## copper silicide (Cu8Si) (space group No. 139)
r2SCAN results
magnetic moment: 0.00 μB/formula unit

## Tm2Cu(SO4)2(TeO3)2 (space group No. 2)
r2SCAN+U results
remark: 4f moments left out
magnetic moment: 0.00 μB/formula unit